ScSeS (P-1) by r2SCAN -> mean phonon frequency (Sc) 192 cm-1, mean phonon frequency (Se) 132 cm-1, mean phonon frequency (S) 242 cm-1